DFT-r2SCAN gives 1T-MnSe2 (P-3m1, trigonal) a unit cell volume (3 atoms) of 66.48 Å³ and a volume per atom of 22.16 Å³.
DFT-PBEsol gives Nb2Hf2N3 (I4/mmm, tetragonal) a cell volume of 172.5 Å³, a number of atoms in the cell of 14 and a volume per atom of 12.32 Å³.